formula  space group  theory  remark  result
orthorhombic YSn  #63  r2SCAN meta-GGA  -  unit cell volume (Z = 4) 220.3 Å³
Cd2AsCl  I-42d  PBEsol+D3  -  unit cell volume 431.5 Å³; number of formula units Z 4; volume per atom 26.97 Å³
triclinic C10H6Cl3NO2S  #2  r2SCAN+rVV10  -  unit cell volume 559.8 Å³; number of formula units Z 2
cubic Zr6Co7Al16  #225  r2SCAN meta-GGA  -  unit cell volume 1731 Å³; number of atoms in the cell 116
orthorhombic NaFeHf2O6  #38  r2SCAN meta-GGA  not the ground state  unit cell volume 273.3 Å³; number of atoms in the cell 20
triclinic Rb2Mn3Ge5O14  #1  PBE+U  -  unit cell volume 361.2 Å³; number of formula units Z 1
orthorhombic Ni5Sb  #65  r2SCAN+rVV10  -  unit cell volume 140.3 Å³; number of formula units Z 2; volume per atom 11.69 Å³
Cu2In2Sn  P-3m1  r2SCAN meta-GGA  -  unit cell volume (5 atoms) 100.4 Å³
Ca4AsSbO  I4mm  PET-OMat-S+D3(BJ) (machine-learned potential)  -  unit cell volume 331.6 Å³; number of formula units Z 2
orthorhombic FePt2Ni  #47  PET-OMat-S (machine-learned potential)  -  unit cell volume 52.65 Å³; number of atoms in the cell 4; volume per atom 13.16 Å³
monoclinic Li2CuCoO4  #10  r2SCAN+U  -  unit cell volume 66.32 Å³; number of atoms in the cell 8
monoclinic ordered In0.8Al0.2P0.2As0.8  #8  SevenNet-l3i5+D3(BJ) (machine-learned potential)  -  unit cell volume (20 atoms) 533.9 Å³
rhombohedral LaScAl2O6  #155  MACE-MPA-0 (machine-learned potential)  -  unit cell volume (hexagonal axes) 315.5 Å³; number of atoms in the cell 30
rhombohedral ScTi2MnO6  #146  GGA-PBEsol  doubtful  unit cell volume (hexagonal axes, Z = 3) 319.5 Å³
Nb2NiSi2  P4/mbm  r2SCAN+rVV10  -  unit cell volume 142.3 Å³; number of atoms in the cell 10; volume per atom 14.23 Å³
rhombohedral Ga4BAs5  #160  GFN1-xTB (tight binding)  -  unit cell volume (hexagonal axes) 653.6 Å³; number of atoms in the cell 30
BaGe2S5  P31m  r2SCANh  -  unit cell volume (8 atoms) 198.6 Å³
Cs2AgSbBr6  I4/mmm  PET-MAD-S 1.6 (machine-learned potential)  -  unit cell volume 706.7 Å³; number of formula units Z 2
fluorite-type SrCl2  Fm-3m  r2SCAN meta-GGA  -  unit cell volume (12 atoms) 342.0 Å³
monoclinic Li2Ni3O5  #12  r2SCAN+U  -  unit cell volume 168.2 Å³; number of formula units Z 2; volume per atom 8.410 Å³
cubic NaSr2MnH6  #225  r2SCAN meta-GGA  -  unit cell volume (40 atoms) 452.4 Å³; volume per atom 11.31 Å³
tetragonal SnSi7  #115  DFT-LDA  -  unit cell volume 171.7 Å³; number of formula units Z 1
trigonal CdZn2Te3  #156  DFT-LDA  -  unit cell volume (6 atoms) 176.0 Å³
WAl  Fd-3m  r2SCAN meta-GGA  -  unit cell volume (Z = 8) 240.7 Å³